{"compound": "GaInAsP", "space_group": "P1", "method": "r2SCANh", "cell volume (24 atoms) [Å³]": 606.0}
{"compound": "HgSnSrO2Cl2", "space_group": "Cm", "method": "r²SCAN", "cell volume (14 atoms) [Å³]": 301.8, "volume per atom [Å³]": 21.56}
{"compound": "AlB3Sb4", "space_group": "R3m", "method": "GGA-PBEsol", "cell volume (hexagonal axes, 24 atoms) [Å³]": 487.8, "volume per atom [Å³]": 20.33}
{"compound": "RhSn2", "space_group": "Fm-3m", "method": "GGA-PBEsol", "cell volume (12 atoms) [Å³]": 252.4}
{"compound": "Pd2ZrP2", "space_group": "P-3m1", "method": "LAK", "cell volume (Z = 1) [Å³]": 86.21}
{"compound": "LaYBi", "space_group": "P4/nmm", "method": "r2SCAN+rVV10", "cell volume (Z = 2) [Å³]": 194.3}
{"compound": "NaSbTe2", "space_group": "P4mm", "method": "B3LYP", "cell volume (Z = 1) [Å³]": 140.5, "volume per atom [Å³]": 35.12}
{"compound": "NiIr7Ge4", "space_group": "C2/m", "method": "GGA-PBEsol", "cell volume (24 atoms) [Å³]": 334.6}